Pd by MS2 => spin magnetic moment of Pd 0.49 μ_B